r²SCAN predicts that triclinic Lu3NbO7 (P-1) has an average volume of lutetium atoms by Bader partitioning of 11.9 Å3, an average volume of niobium atoms by Bader partitioning of 8.8 Å3 and an average volume of oxygen atoms by Bader partitioning of 13.6 Å3.
r²SCAN gives orthorhombic Fe14CoGe (Cmmm) a Fe 3d partial density of states at the Fermi level per eV per Fe atom of 0.44, a Co 3d partial density of states at the Fermi level per eV per Co atom of 0.24, a Ge 4s partial density of states at the Fermi level per eV per Ge atom of 0.041 and a Ge 4p partial density of states at the Fermi level per eV per Ge atom of 0.26.
r²SCAN+rVV10 predicts that Cs4RbBiNbO3 (P21/c) has a Wulff shape elongation of 1.04, a flatness of the crystal's equilibrium form of 1.24, a Wulff area fraction of the main facet family of 23 %, a weighted surface energy γ̄ (Wulff shape) of 0.25 J/m2, an E_f of a 5 nm nanoparticle of -1.506 eV/atom and a Wadell sphericity of the Wulff polyhedron of 0.90.
r²SCAN+rVV10 gives cubic HfPtBi (F-43m) a rigidity modulus of 10 GPa and a Young's modulus E of 29 GPa.
r²SCAN gives monoclinic Mg8Rh2Pt (C2/m) a mean atoms-in-molecules (AIM) charge on Mg of 1.48 e, a mean atoms-in-molecules (AIM) charge on Rh of -3.89 e and a mean atoms-in-molecules (AIM) charge on Pt of -4.04 e.
r²SCAN predicts that KLaCdO3 (P21/m) has an electron band mass of 0.51 m_e.
r²SCAN gives tetragonal LaAu2ZnSi (I-4m2) a first-neighbor distance r(Au–Si) of 2.53 angstrom, a first-neighbor distance r(Au–Zn) of 2.53 angstrom and a first-neighbor distance r(La–Au) of 3.40 angstrom.
r²SCAN predicts that Co migration by the interstitial mechanism in Si2N2O (orthorhombic, charge +1, unpaired electrons: 2) (remark: this method missed its lab check) has an activation energy for migration along [0 0 1] of 0.29 eV.
r²SCAN gives RbYb(SO4)2 (P2/c) an energy above the hull (EAH) of 0.0 meV/atom, a cohesive energy E_c of 4.78 eV/atom, a mass density of 4.40 g/cm^3 and a SOC-corrected formation energy of -2.175 eV/atom.
r²SCAN predicts that triclinic RbVO2(IO3)2 (P-1) has a bandgap (r2SCAN, SOC not included) of 3.10 eV.
r²SCAN+rVV10 gives cubic KMgH3(110) with an orthorhombic BaCu2Se2(100) overlayer a work per unit area to separate the interface into two free surfaces of 1.29 J/m2, a minimum interfacial distance of 1.55 angstrom and an interface dipole barrier of 2.10 eV.
r²SCAN gives Cs4AuH3 (Fmmm) (Fmm2 order) a cell volume per atom of 37 Å³/atom.